Calculated properties

crystal & space group & method & volume-normalized absorption cross section of a small nanosphere in water (400–700 nm) [μm²/μm³] & volume-normalized absorption cross section of a small nanosphere in water (700–1350 nm) [μm²/μm³] \\
\hline
intermetallic Sc$_{2}$HfRh & Cmcm, No. 63 & DFT-r2SCAN & 17 & 5.6 \\
Fe2P-type Ni$_{2}$P & - & DFT-r2SCAN & 17 & 6.0 \\
intermetallic HfTiPdCu & P4mm, No. 99 & DFT-r2SCAN & 14 & 4.7 \\
intermetallic Sr$_{2}$PdBi$_{2}$ & C2/m, No. 12 & r²SCAN+rVV10 & 16 & 9.3 \\
Hf$_{2}$PbC MAX phase & - & DFT-r2SCAN & 15 & 6.5 \\
intermetallic FeCo$_{6}$ & R$\bar{3}$m, No. 166 & DFT-r2SCAN & 16 & 4.6 \\
intermetallic TiRhIrGa & F$\bar{4}$3m, No. 216 & DFT-r2SCAN & 7.7 & 4.3 \\
intermetallic Mg$_{2}$ZrSn & P4/mmm, No. 123 & DFT-r2SCAN & 16 & 6.4 \\
intermetallic Mg$_{6}$GaBi & Amm2, No. 38 & DFT-r2SCAN & 7.9 & 2.3 \\
Sc$_{4}$ZnGeC$_{2}$ & P$\bar{6}$m2, No. 187 & DFT-r2SCAN & 21 & 5.6 \\
cobalt rhodium selenide (CoRhSe$_{4}$) & P2/m, No. 10 & r²SCAN+rVV10 & 16 & 7.1 \\
intermetallic Zr$_{12}$TiZn$_{3}$ & P4/mmm, No. 123 & DFT-r2SCAN & 15 & 3.6 \\
lanthanum platinum tin silicide (La$_{2}$Pt$_{3}$SnSi$_{4}$) & P$\bar{4}$m2, No. 115 & DFT-r2SCAN & 14 & 6.3 \\
calcium nickel copper arsenide (Ca$_{2}$Ni$_{3}$CuAs$_{4}$) & P$\bar{4}$m2, No. 115 & DFT-r2SCAN & 24 & 6.7 \\
silver zinc antimonide (Ag$_{5}$ZnSb) & P4/mmm, No. 123 & DFT-r2SCAN & 22 & 2.2 \\
intermetallic Zr$_{2}$Co$_{3}$Pt & R$\bar{3}$m, No. 166 & DFT-r2SCAN & 13 & 3.4 \\
La2Ni2Ge & Immm & DFT-r2SCAN & 13 & 4.4 \\
lanthanum rhodium silicide (La$_{3}$Rh$_{2}$Si$_{3}$) & Cmcm, No. 63 & DFT-r2SCAN & 14 & 5.5 \\
As2Te5 & C2/m & r²SCAN+rVV10 & 7.9 & 2.4 \\
Cu$_{3}$SbSe$_{4}$ & P$\bar{4}$3m, No. 215 & DFT-r2SCAN & 13 & 9.4 \\
intermetallic Sr$_{5}$PdAu$_{2}$ & I4/mcm, No. 140 & DFT-r2SCAN & 42 & 5.5 \\
intermetallic La$_{2}$YCoIn & P4/mmm, No. 123 & DFT-r2SCAN & 17 & 7.1 \\
Ni$_{6}$BAs$_{2}$ & P$\bar{6}$2m, No. 189 & DFT-r2SCAN & 14 & 3.9 \\
intermetallic NbPd$_{2}$ & I4/mmm, No. 139 & DFT-r2SCAN & 6.7 & 4.2 \\